Computed values

At the VASP (PBEsol with hybrid band edges) level, 10^20.6 cm⁻³ Nb-doped MoTe$_{2}$ from growth at 800 °C and anion share 0.6 (remark: an upper limit) shows a log₁₀(compensating charge density/cm⁻³) of 12.

According to VASP (PBEsol), GaAs grown at 650 °C with anion share 0.3, incorporating 40% AlAs and 10^19 zinc atoms per cm³ (remark: an upper limit) has a log₁₀(compensating charge density/cm⁻³) of 12.

According to VASP (PBEsol with hybrid band edges), arsenic-doped WS$_{2}$ with a dopant concentration of 10^17.1 cm⁻³, annealed at 425 °C after growth at 600 °C, an anion share of 0.3 and a hydrogen partial pressure of 10^−3.5 bar (remark: hydrogen from H2 or its compound with the anion, whichever gives it the lower chemical potential; an upper limit) has a log₁₀(compensating charge density/cm⁻³) of 12.

According to VASP (PBEsol with hybrid band edges), Si with 5% Ge, doped with 10^18.5 cm⁻³ B, grown at 900 °C (remark: an upper limit) has a log₁₀(compensating charge density/cm⁻³) of 12.

According to VASP (PBEsol), Si:B ([B] = 10^19.3 cm⁻³) grown at 900 °C (remark: an upper limit) has a log₁₀(compensating charge density/cm⁻³) of 12.

At the DFT code (r2SCAN) level, ZnTe, doped with 10^17.9 cm⁻³ P, grown at 475 °C with anion share 0.45 (remark: an upper limit) shows a log₁₀(compensating charge density/cm⁻³) of 12.

According to our DFT code (r2SCAN), 675 °C-annealed MoS$_{2}$ with a WS$_{2}$ content of 25% and tantalum doping of 10^20.6 cm⁻³ (growth conditions: 1100 °C, anion share 0.6, 10^−4 bar hydrogen) (remark: hydrogen from H2 or its compound with the anion, whichever gives it the lower chemical potential; an upper limit) has a log₁₀(compensating charge density/cm⁻³) of 12.

At the DFT code (r2SCAN) level, 10^19.5 cm⁻³ Nb-doped MoS$_{2}$ from growth at 1100 °C and anion share 1 (remark: an upper limit) shows a log₁₀(compensating charge density/cm⁻³) of 12.

According to VASP (PBEsol), Ge:Ga ([Ga] = 10^20.2 cm⁻³) grown at 875 °C (remark: an upper limit) has a log₁₀(compensating charge density/cm⁻³) of 12.

At the DFT code (r2SCAN) level, Be-doped 4H-SiC (N_Be = 10^17.4 cm⁻³, T$_{growth}$ = 1625 °C, anion share = 1) shows a log₁₀(compensating charge density/cm⁻³) of 14.57 and a thermodynamic supersaturation of -0.0438 eV.

According to HSE06 defect energies with mass action, 10^20.3 cm⁻³ Nb-doped WS$_{2}$ from growth at 1100 °C and anion share 0.76 (remark: an upper limit) has a log₁₀(compensating charge density/cm⁻³) of 12.

According to HSE06 defect energies in mass-action equilibrium, lithium-doped CuGaO$_{2}$ with a dopant concentration of 10^15 cm⁻³, grown at 970 °C with anion and copper shares of 0.54 and 1 respectively has a log₁₀(compensating charge density/cm⁻³) of 13.25.

At the DFT code (r2SCAN) level, 10^18 cm⁻³ Na-doped Cu$_{2}$O from growth at 1030 °C and anion share 0.8 shows a log₁₀(compensating charge density/cm⁻³) of 16.97.

According to our DFT code (r2SCAN), ZnTe grown at 500 °C with anion share 0.4, incorporating 10% CdTe and 10^17.5 arsenic atoms per cm³ (remark: an upper limit) has a log₁₀(compensating charge density/cm⁻³) of 12.

According to HSE (33% exact exchange) defect energies in mass action, CuBr, doped with 10^16.5 cm⁻³ Na, grown at 120 °C with anion share 1 (remark: an upper limit) has a log₁₀(compensating charge density/cm⁻³) of 12.

At the DFT code (r2SCAN) level, ZnTe with dopant densities of 10^17.5 cm⁻³ for P and 10^17.5 cm⁻³ for S after growth at 500 °C with anion share 1 (remark: an upper limit) shows a log₁₀(compensating charge density/cm⁻³) of 12.

According to VASP (PBEsol with hybrid band edges), germanium–silicon containing 45% silicon and 10^17.8 aluminum atoms/cm³, annealed at 300 °C following growth at 600 °C in a hydrogen ambient of 10^−1 bar (remark: an upper limit) has a log₁₀(compensating charge density/cm⁻³) of 12.

At the VASP (PBEsol with hybrid band edges) level, MoS2, doped with 10^17.85 cm⁻³ P, grown at 635 °C with anion share 0.65 (remark: an upper limit) shows a log₁₀(compensating charge density/cm⁻³) of 12.

At the HSE06 defect energies with PBEsol corrections level, magnesium-doped CuAlO$_{2}$ with a dopant concentration of 10^17.5 cm⁻³, grown at 1100 °C with anion and copper shares of 0.8 and 1 respectively shows a log₁₀(compensating charge density/cm⁻³) of 12.83 and a thermodynamic supersaturation of -0.833 eV.

According to our DFT code (r2SCAN), 10^16.55 cm⁻³ Ag-doped GaSe from growth at 900 °C and anion share 1 has a log₁₀(compensating charge density/cm⁻³) of 16.15, a log₁₀ of the solute saturation concentration in cm⁻³ of 17.74 and a thermodynamic supersaturation of -0.284 eV.